Simulation summary

| Crystal | Symmetry | Theory | Result |
|---|---|---|---|
| Ba2AlSbO6 | Fm-3m | hybrid DFT (HSE06) | conventional cell volume 502.3 Å³; number of atoms in the cell 40 |
| BaPbBr | R-3m | DFT (r2SCAN) | unit cell volume (hexagonal axes, Z = 6) 687.7 Å³ |
| orthorhombic Ba₂Pd₂Au | Cmcm | DFT (r2SCAN) | conventional cell volume (Z = 4) 577.2 Å³; volume per atom 28.86 Å³ |
| orthorhombic Si₂Se | Cmcm | HSE06+D3 | cell volume V 263.5 Å³; number of formula units Z 4 |
| Nb4N5 | I4/m | DFT (r2SCAN) | unit cell volume (Z = 2) 202.5 Å³ |
| monoclinic Y₃ScHf₄Ag₄ | Cm | PET-MAD-S 1.6 (machine-learned potential) | volume of the conventional unit cell (24 atoms) 543.2 Å³; volume per atom 22.63 Å³ |
| rock-salt MgSe | Fm-3m | DFT (PBEsol) | cell volume (8 atoms) 161.7 Å³; volume per atom 20.21 Å³ |
| orthorhombic TiCuGaAl | Pmmm | DFT (r2SCAN) | unit cell volume 57.24 Å³; number of atoms in the cell 4; volume per atom 14.31 Å³ |
| β-quartz germania | - | PW91 | conventional cell volume (Z = 3) 152.1 Å³ |
| tetragonal CdZn₄Se₅ | I-4m2 | MACE-MPA-0 (machine-learned potential) | volume of the unit cell 498.3 Å³; number of atoms in the cell 20; volume per atom 24.92 Å³ |
| orthorhombic AuAg₂Cl₃ | Cmcm | vdW-DF-C09 | unit cell volume (Z = 4) 508.1 Å³ |
| Sc3GaO6 | R3 | DFT (PBE) | unit-cell volume (hexagonal axes, 30 atoms) 342.9 Å³ |
| Ti5Pb3 | P63/mcm | SevenNet-0 (machine-learned potential) | cell volume 324.3 Å³; number of formula units Z 2; volume per atom 20.27 Å³ |
| monoclinic Mg₂GeSiN₄ | P2₁ | PET-OMAD-S (machine-learned potential) | volume of the unit cell 179.4 Å³; number of atoms in the cell 16 |
| hexagonal AgIn | P-6m2 | PBE+D3(BJ) | unit cell volume 40.26 Å³; number of atoms in the cell 2; volume per atom 20.13 Å³ |
| Sr3LaAl8 | R3m | DFT (r2SCAN) | cell volume (hexagonal axes, Z = 3) 833.0 Å³; volume per atom 23.14 Å³ |
| triclinic AgP₁₀ | P-1 | r²SCAN+rVV10 | unit cell volume (Z = 4) 957.0 Å³ |
| monoclinic Ga₄Sb₃As | Cm | PET-OMat-S (machine-learned potential) | conventional cell volume 455.5 Å³; number of atoms in the cell 16 |
| bcc elemental mercury | - | WC | unit cell volume 48.77 Å³; number of atoms in the cell 2 |
| rhombohedral HgZn₄Se₂Te₃ | R3m | DFT (PBEsol) | volume of the unit cell (hexagonal axes) 807.0 Å³; number of formula units Z 3 |
| RhNiZn2 | I4/mmm | hybrid DFT (HSE06) | conventional cell volume (Z = 2) 101.3 Å³ |
| trigonal Mo₂RuAl₉ | P312 | r²SCAN+SOC | unit-cell volume (12 atoms) 178.6 Å³ |
| rhombohedral Sb₄Al₃PAs₆ | R3m | MACE-MPA-0 (machine-learned potential) | unit cell volume (hexagonal axes) 1303 Å³; number of atoms in the cell 42 |
| orthorhombic MoWGe₄ | Cmmm | DFT (PBEsol) | cell volume 178.5 Å³; number of atoms in the cell 12 |